Task: estimate the GGA-PBEsol result for Heusler ScPd2Al (Fm-3m).
Answer: total magnetic moment per formula unit 0.00 μB

Q: What does HSE give for Mn2IrRh2PtGa2 (P-4m2) (remark: another spin order may be lower)?
A: The total magnetic moment per formula unit is 9.39 μB.

Q: What does GGA-PBEsol give for FeCoPt3Ni3 (P-4m2) (remark: another spin order may be lower)?
A: The total magnetic moment per formula unit is 8.35 μB.

Task: estimate the r²SCAN+rVV10 result for CsAsCl4 (P-1).
Answer: total magnetic moment per formula unit 0.00 μB

Q: What does r²SCAN+rVV10 give for Si2Te2SeS (C2)?
A: The total magnetic moment per formula unit is 0.00 μB.

Q: What does r²SCAN give for Ba3Fe2TiO9 (P3m1) (remark: the magnetic order is undecided)?
A: The total magnetic moment per formula unit is 8.00 μB.

Task: estimate the r²SCAN result for ZrMnSn (P4/nmm).
Answer: total magnetic moment per formula unit 3.5 μB

Q: What does r²SCAN give for Ti3Ni (P42/nbc)?
A: The total magnetic moment per formula unit is 0.00 μB.

Task: estimate the r²SCAN+rVV10 result for Ni5Si2Te8 (R-3m).
Answer: total magnetic moment per formula unit 0.00 μB

Task: estimate the r²SCAN result for Cu3O4 (Ibam).
Answer: total magnetic moment per formula unit 0.00 μB

Q: What does r²SCAN give for LuCoMnO4 (R3m) (remark: another spin order may be lower)?
A: The total magnetic moment per formula unit is 7.0 μB.

Q: What does r²SCAN give for Ru2ZrGa (P4/mmm)?
A: The total magnetic moment per formula unit is 0.00 μB.

Q: What does r²SCAN give for lead orthostannate (Pbam)?
A: The total magnetic moment per formula unit is 0.00 μB.

Q: What does r²SCAN+rVV10 give for AgCd2AlSe4 (I-42m)?
A: The total magnetic moment per formula unit is 0.00 μB.

Q: What does rev-vdW-DF2 give for FeTaTe4 (P2/m) (remark: another spin order may be lower)?
A: The total magnetic moment per formula unit is 0.60 μB.

Task: estimate the r²SCAN result for La3PtAu2As3 (P3m1).
Answer: total magnetic moment per formula unit 0.00 μB

Q: What does optB88-vdW give for tugarinovite (molybdenum(IV) oxide)?
A: The total magnetic moment per formula unit is 0.00 μB.

Q: What does PBEsol+SOC give for Mn2P2O7 (P21/c) (remark: other calculations of this phase find no net moment)?
A: The total magnetic moment per formula unit is 10.00 μB.

Task: estimate the GGA-PBE result for CoPtNi (I4mm).
Answer: total magnetic moment per formula unit 2.81 μB

Q: What does r²SCAN give for Na4RuGe (P4/nmm)?
A: The total magnetic moment per formula unit is 0.00 μB.

Task: estimate the PBE0-1/3 result for BaLaNiSbO6 (Cm) (remark: another spin order may be lower).
Answer: total magnetic moment per formula unit 2.0 μB

Q: What does r²SCAN+rVV10 give for Cd3Te2S (Cc)?
A: The total magnetic moment per formula unit is 0.00 μB.

Task: estimate the r²SCAN result for Ga2AlN3 (Imm2).
Answer: total magnetic moment per formula unit 0.00 μB

Q: What does r²SCAN+rVV10 give for delta-caesium lead iodide?
A: The total magnetic moment per formula unit is 0.00 μB.

Q: What does GGA-PBEsol give for CaPt3P (P4/nmm)?
A: The total magnetic moment per formula unit is 0.00 μB.

Task: estimate the r²SCAN+U+rVV10 result for KVI3 (Fddd).
Answer: total magnetic moment per formula unit 3.0 μB

Task: estimate the r²SCAN result for ScRh4In3 (Im-3m).
Answer: total magnetic moment per formula unit 0.00 μB

Task: estimate the r²SCAN+U result for Fe7(AsO4)6 (P-1).
Answer: total magnetic moment per formula unit 0.00 μB

Q: What does HSE give for YRuO3 (Pnma) (remark: other calculations of this phase find no net moment)?
A: The total magnetic moment per formula unit is 1.0 μB.

Task: estimate the PBE0 result for zircon gadolinium orthovanadate (remark: other calculations of this phase find no net moment).
Answer: total magnetic moment per formula unit 7.00 μB

Task: estimate the GGA-PBEsol result for FeCo4 (I4/m).
Answer: total magnetic moment per formula unit 8.86 μB

Task: estimate the r²SCAN result for FeGa2 (Pmmm).
Answer: total magnetic moment per formula unit 0.00 μB